According to the study of a defect in DD-RSH-CAM (with r2SCAN+rVV10's lattice and size correction), H at an interstitial site in Ga₁₁AlO₁₈ [Cm] has a DD-RSH-CAM acceptor ionisation energy of the defect, measured from the valence band edge of 5.54 eV, a min(E_T − E_V, E_C − E_T) for the deepest defect level in DD-RSH-CAM of 0.49 eV, a DD-RSH-CAM donor ionization energy of interstitial hydrogen (level below E_C) of 0.49 eV and a DD-RSH-CAM formation energy of H_i⁺ at the VBM referenced to H₂ gas of -3.43 eV.